Computed values

Crystal  Space group  Case  Theory  Result
PtTi2  C2/m  -  SOGGA  electronic density of states near the Fermi level (within about 0.4 eV) 0.719 states/eV per atom
AgBa2Mg3  R-3m  neutral silver-site vacancy, cell size N_atoms = 24  MS2  electronic density of states near the Fermi level (within about 0.4 eV) 0.879 states/eV per atom
AlC4HfTa2  P1  -  DFT (r2SCAN)  electronic density of states near the Fermi level (within about 0.4 eV) 0.163 states/eV per atom; ΔE vs. C2/m order -5.661 meV atom⁻¹
paramontroseite O2V  -  chromium substituting for vanadium, 1 out of 8  DFT-PBEsol  electronic density of states near the Fermi level (within about 0.4 eV) 0.470 states/eV per atom; spin polarization near the Fermi level 78.69 %; total spin moment per cell 9 Bohr magnetons; maximum site-projected spin moment 2.199 Bohr magnetons
Si3GeSn2  P3m1  Al substituting for Si (site 5 of 6), 1 in 18  DFT (LDA)  electronic density of states near the Fermi level (within about 0.4 eV) 0.150 states/eV per atom
La2Co3Ir  R-3m  -  hybrid DFT (HSE06)  electronic density of states near the Fermi level (within about 0.4 eV) 0.556 states/eV per atom; max. Γ phonon freq. (computed cell) 228.0 cm^-1
GaRh2V  P4/mmm  -  TM  electronic density of states near the Fermi level (within about 0.4 eV) 0.669 states/eV per atom
Cd3InPd18Ta2  I4mm  -  DFT (r2SCAN)  electronic density of states near the Fermi level (within about 0.4 eV) 0.578 states/eV per atom